crystal, space group, case, theory, mean electron mass [electron masses]
Cu2Cs3Cl5, Pnma, -, r²SCAN+rVV10, 0.43
Nb4Ca5O15, P-3m1, -, r²SCAN, 1.50
Zn3CdS2Se2, Amm2, -, GGA-PBEsol, 0.11
Zr2GeSiO8, P2/m, -, GGA-PBEsol, 0.47
Zn3HgS3Se, P3m1, -, optB88-vdW+U, 0.13
MnYSr2S5, Cmc2_1, -, r²SCAN, 2.90
BaLi2SiO4, I-42m, "(100)-plane biaxial strain: +2%, cell clamped out of plane", r²SCAN+rVV10, 0.51
ZrMnCl6, R-3, -, r²SCAN+U+rVV10, 3.70